Computed values

At the r2SCAN+U level, Ac4NiMn3O12 [P4/mnc] shows a K0 of 171 GPa.
According to r2SCAN+U, perovskite MnVO3 [Pnma] has a K0 of 198 GPa.
At the r2SCAN level, disodium trithiocarbonate [C2/c] shows a K0 of 18 GPa.
According to PBEsol, Zr3B4C [R-3m] has a K0 of 244 GPa.